Computed values

crystal	symmetry	method	result
Tl2HfSi3O9	P63/m	DFT (r2SCAN)	unit cell volume (30 atoms) 434.1 Å³
Nb3Pd	Pm-3n	DFT (PBEsol)	cell volume 135.1 Å³; number of formula units Z 2; volume per atom 16.89 Å³
BiN9	R-3	rev-vdW-DF2	unit cell volume (hexagonal axes) 836.2 Å³; number of atoms in the cell 60
CaIn2	P63/mmc	r2SCAN+SOC	unit cell volume 161.9 Å³; number of formula units Z 2; volume per atom 26.98 Å³
SrZrSb	I4/mmm	DFT (PBE)	cell volume V 357.0 Å³; number of formula units Z 4
LiGaSSe	I212121	DFT (r2SCAN)	cell volume (16 atoms) 345.2 Å³
ordered Mg0.75Zn0.25S	R3m	DFT (r2SCAN)	conventional cell volume (hexagonal axes, 24 atoms) 523.2 Å³
HgCdSSe	Cm	BLYP	conventional cell volume 484.4 Å³; number of atoms in the cell 16
CsRbNaAlH6	F-43m	SevenNet-0 (machine-learned potential)	volume of the conventional unit cell (Z = 4) 625.1 Å³
InGa2B2Bi5	R3m	DFT (PBEsol)	unit cell volume (hexagonal axes, 30 atoms) 845.9 Å³
PdNiSi2	P21	DFT (PBE)	unit-cell volume (8 atoms) 104.7 Å³
Hf3MnCo8	R3m	DFT (r2SCAN)	cell volume V (hexagonal axes, 36 atoms) 476.6 Å³
MoRh2Al	P4/mmm	PET-MAD-S 1.6 (machine-learned potential)	volume of the conventional unit cell (Z = 1) 55.62 Å³
CdGe2Se	Pmn21	hybrid DFT (HSE06)	cell volume 207.0 Å³; number of formula units Z 2
Zr2MnGa3	P63/mmc	DFT (r2SCAN)	unit cell volume 203.8 Å³; number of atoms in the cell 12
Pb3ZnSe2Te2	Pmm2	PET-OMAD-S (machine-learned potential)	unit cell volume (8 atoms) 238.2 Å³; volume per atom 29.77 Å³
Ca3Mg6BiSb2As3	P31m	DFT (r2SCAN)	unit cell volume 391.4 Å³; number of atoms in the cell 15
TaV4W	F-43m	DFT (r2SCAN)	cell volume 347.3 Å³; number of formula units Z 4
LaMnSbO6	P312	DFT (r2SCAN)	volume of the unit cell (Z = 1) 118.8 Å³
B2 YMg	-	BLYP	conventional cell volume 56.08 Å³; number of atoms in the cell 2
Cs2ZnCl2Br2	I4/mmm	r2SCAN+D3(BJ)	unit cell volume (14 atoms) 454.6 Å³
PtCuAl4	P4/mmm	DFT (PBEsol)	conventional cell volume (Z = 1) 100.0 Å³
Ca2VPt3Si4	P-4m2	DFT (r2SCAN)	cell volume (10 atoms) 175.2 Å³; volume per atom 17.52 Å³
Lu2Ru3Fe3Si4	P2/m	PET-OMat-S (machine-learned potential)	unit cell volume 177.7 Å³; number of atoms in the cell 12; volume per atom 14.81 Å³
Y2ZnTe	R-3m	optB86b-vdW	unit-cell volume (hexagonal axes, Z = 3) 321.7 Å³
FeGe2	I4/mcm	OFR2	conventional cell volume 166.4 Å³; number of atoms in the cell 12; volume per atom 13.87 Å³
Nb3MoCN2	Imm2	r2SCAN+SOC	volume of the conventional unit cell 165.6 Å³; number of formula units Z 2
La2Pt4In3	Cmce	DFT (r2SCAN)	cell volume V 775.8 Å³; number of atoms in the cell 36; volume per atom 21.55 Å³
YbPt4Hg	F-43m	DFT (r2SCAN)	unit cell volume 433.0 Å³; number of formula units Z 4
Sr3Ca3SiS8	R-3m	DFT (r2SCAN)	volume of the conventional unit cell (hexagonal axes, Z = 3) 1151 Å³
Ni5O4(AsO4)2	C2	r2SCAN+U	conventional cell volume 404.3 Å³; number of atoms in the cell 38
Eu2IrRhGe2	Pmc21	PBE+U	cell volume V 246.8 Å³; number of atoms in the cell 12; volume per atom 20.57 Å³